Q: What does r²SCAN+rVV10 give for HfTa2O7 (Pnma)?
A: The unit-cell volume is 486.0 Å³ and the number of formula units Z is 4.

Q: What does PET-OMAD-S (machine-learned potential) give for CsCl-type HgLa (Pm-3m)?
A: The unit-cell volume (Z = 1) is 56.49 Å³.

Q: What does r²SCAN+rVV10 give for Ba4Bi5In4La (P4nc)?
A: The unit-cell volume (Z = 2) is 986.4 Å³ and the volume per atom is 35.23 Å³.

Task: estimate the r²SCAN result for AgBi2Pd5 (I4/mmm).
Answer: unit-cell volume (16 atoms) 289.3 Å³

Q: What does MS-B86bl give for RhV (Pm-3m)?
A: The unit-cell volume (Z = 1) is 27.97 Å³ and the volume per atom is 13.98 Å³.

Task: estimate the r²SCAN+rVV10 result for Cd2SnF6 (P-31m).
Answer: unit-cell volume (Z = 1) 141.2 Å³

Q: What does LDA give for Ba2BrKO6 (Fm-3m)?
A: The unit-cell volume (Z = 4) is 572.9 Å³.

Task: estimate the r²SCAN+U result for Bi5La3O12 (I-43m).
Answer: unit-cell volume (Z = 4) 1464 Å³

Task: estimate the vdW-DF-C09 result for Al2PSb (Pmn21).
Answer: unit-cell volume 198.9 Å³ and number of formula units Z 2

Task: estimate the HSE06 result for Fe4O16Rh3VZn4 (C2/m).
Answer: unit-cell volume 603.1 Å³ and number of formula units Z 2

Task: estimate the GGA-PBEsol result for ErTl3 (Pm-3m).
Answer: unit-cell volume 104.1 Å³, number of formula units Z 1 and volume per atom 26.02 Å³

Task: estimate the r²SCAN result for Cl3Li5O (P4/mmm).
Answer: unit-cell volume (9 atoms) 126.5 Å³ and volume per atom 14.06 Å³

Task: estimate the BEEF-vdW result for MgN2Si (Cm).
Answer: unit-cell volume (Z = 4) 173.7 Å³

Task: estimate the GGA-PBE result for BiO6Ru2Ti (R3).
Answer: unit-cell volume (hexagonal axes, Z = 3) 363.5 Å³

Q: What does r²SCAN give for MoRuV (P4/nmm)?
A: The unit-cell volume (6 atoms) is 85.20 Å³.

Task: estimate the r²SCAN result for MoNiRu (P-6m2).
Answer: unit-cell volume (Z = 1) 40.28 Å³